Fr5NpO6 [C2/m] by r2SCAN+rVV10 => cell volume V 587.5 Å³, number of atoms in the cell 24
YAsS [Pnma] by r2SCAN+rVV10 => volume of the unit cell (12 atoms) 247.1 Å³